Simulation summary

trigonal Sr2HgN [P-3m1, No. 164] by r2SCAN+rVV10 → unit cell volume 100.5 Å³, number of formula units Z 1
Ru2CuAl3 [Amm2] by r2SCAN → volume of the unit cell 161.8 Å³, number of atoms in the cell 12